Task: estimate the DFT-r2SCAN result for triclinic As2 B4 In1 P1 Sb2 (#1).
Answer: average distance from As to its 3 nearest neighbors 2.149 Å